Calculated properties

According to r2SCAN, SrCa2In2Ge [Cmcm] has an average volume of strontium atoms by Bader partitioning of 21.7 Å3, an average volume of calcium atoms by Bader partitioning of 16.8 Å3, an average volume of indium atoms by Bader partitioning of 43.5 Å3 and an average volume of germanium atoms by Bader partitioning of 40.3 Å3.
According to r²SCAN+U+rVV10, CsTlMnBr4 [P21/m] has an average volume of cesium atoms by Bader partitioning of 39.6 Å3, an average volume of thallium atoms by Bader partitioning of 31.7 Å3, an average volume of manganese atoms by Bader partitioning of 14.1 Å3 and an average volume of bromine atoms by Bader partitioning of 39.6 Å3.